spinel Y₂CaS₄, absolute temperature 300 K by r2SCAN+rVV10 -> Λ_median of heat-carrying phonons 62 nm, median group speed of heat-conducting phonon modes 2.5 km s⁻¹, median relaxation time of heat-carrying phonons 20 ps
Ag2ScInSe4 [I-4] by r2SCAN+rVV10 -> averaged Ag self-IFC 48 N/m, averaged Sc self-IFC 156 N/m, averaged In self-IFC 137 N/m, averaged Se self-IFC 116 N/m